* C8H7NO4S [P-1]: HSE06 calculated bandgap energy 2.66 eV
* Zr2MnZn [P4/mmm]: LDA calculated bandgap energy 0.00 eV